Computed values

At the Meep, on r2SCAN level, Pt2ThSe4 (space group I41/a) (gap: own, wavelength: 248, period: 100, width: 30, height: 150) shows a wire-grid extinction ratio at 248 nm of 41.2 dB and a wire-grid transmittance at 248 nm of 42 %.

According to r2SCAN, Yb3Pt4 (space group R-3) has a plasma frequency of 1.24 eV, a rms Fermi velocity of 0.68 ×10⁵ m/s, a resistivity times mean free path of 31.5 ×10⁻¹⁶ Ω m², a lowest plasma frequency of 1.11 eV, a highest plasma frequency of 1.48 eV and a resistivity times mean free path along best axis of 25.6 ×10⁻¹⁶ Ω m².

At the r2SCAN+SOC level, mobile holes (h⁺) in IrGa2 (space group Cmcm) (remark: The undoped crystal's own electrons and holes change the coefficient by 10 μV/K or more up to 10²¹ per cm³ at 300 K, up to 10²¹ at 600 K and up to 10²¹ at 900 K, and the second set's often at heavier doping and lower temperature too. Those values hang on the overlap, and on giving electrons and holes the same relaxation time. HSE06 gives these bands no gap) shows a highest power factor over relaxation time (300 K) of 0.029 ×10¹⁰ W/(m K² s), a highest power factor over relaxation time (600 K) of 0.19 ×10¹⁰ W/(m K² s) and a highest power factor over relaxation time (900 K) of 0.61 ×10¹⁰ W/(m K² s).

At the r2SCAN level, YHfIn (space group P4/nmm) shows a states at the Fermi level of 0.61 per eV per atom.

According to r2SCAN, Ti4GaC2 (space group Cmcm) has an interband ε2 (0.5 eV) of 40, an interband ε2 (0.75 eV) of 30, an interband ε2 (1 eV) of 22, an interband ε2 (1.25 eV) of 18, an interband ε2 (1.5 eV) of 18 and an interband ε2 (2 eV) of 17.

At the r2SCAN with HSE06 band edges level, H vacancy in In(SeO3)(OH) (space group P-1) (site 2i at 0.16 0.24 0.39) shows a unpaired electrons (charge +2) of 1, a unpaired electrons (charge +1) of 0.00, a unpaired electrons (charge 0) of 1 and a unpaired electrons (charge -1) of 0.00.

At the HSE06 level, CdBeS2 (space group Pna21) shows a calculated least direct gap of 3.60 eV and a calculated band gap with spin-orbit coupling of 3.58 eV.

At the r2SCAN level, V8Ga (space group I4/mmm) shows a calculated band gap of 0.0 eV.

According to r2SCAN, BaSrZnO3 (space group Cmcm) has a gap slope with pressure of 88.4 meV/GPa, a calculated gap slope with log volume of -4.00 eV, a calculated least direct gap slope with log volume of -4.00 eV and a hydrostatic bulk modulus of 45.3 GPa.

According to r2SCAN, Mn2Ni3P (space group R-3m) has a field gradient Vzz (Mn) of -4.40 ×10²¹ V/m², a field gradient's asymmetry (Mn) of 0.00, a quadrupole coupling size (Mn) of 35.1 MHz, a highest NQR line (Mn) of 10.5 MHz, a field gradient Vzz (Ni) of 4.57 ×10²¹ V/m² and a field gradient's asymmetry (Ni) of 0.98.

At the r2SCAN shifted to the HSE06 gap level, Cs3HS2O8 (space group C2/m) shows a refractive index at long wavelengths of 1.58, an electronic permittivity of 2.49, a refractive index at 589 nm of 1.59, a birefringence at long wavelengths of 0.040, a birefringence at 589 nm of 0.041 and a Abbe number of 78.

According to r2SCAN, Mg2RhAu6 (space group C2/m) has an elastic constant (C44) of 47.2 GPa, an elastic constant (C55) of 33.1 GPa, an elastic constant (C66) of 61.7 GPa, an elastic constant (C15) of -1.1 GPa, an elastic constant (C25) of 4.8 GPa and an elastic constant (C35) of 0.2 GPa.

At the r2SCAN level, fluorite TiO2 (space group Fm-3m) shows a density of 4.816 g/cm³, a mean distance to the nearest neighbour of 2.076 Å, a lattice constant a of 4.794 Å and a mean distance from the Ti site to its 8 nearest neighbours of 2.076 Å. As measured, TiO2 (rutile, P42/mnm) has a density of 4.17 g/cm³ (given as specific gravity).

According to r2SCAN, Ti3WB4 (space group Pm) has an elastic constant (C46) of 6.2 GPa.

At the r2SCAN+U level, NaBa4U3O12 (space group Im-3m) shows an energy of formation of -3.4 eV/atom.

According to HSE06, Ba8As3PCl4 (space group R-3m) has a calculated band gap with spin-orbit coupling of 1.68 eV.